DFT results

monoclinic C₈H₅CoKO₅ (#15) by r2SCAN+rVV10 -> K 3p orbital occupancy per atom 6.0, VBM-referenced center of mass of the occupied K 3p partial DOS -13.92 eV, Co 3d orbital occupancy per atom 7.2, VBM-referenced center of mass of the occupied Co 3d partial DOS -2.05 eV, H 1s orbital occupancy per atom 0.6, VBM-referenced center of mass of the occupied H 1s partial DOS -7.35 eV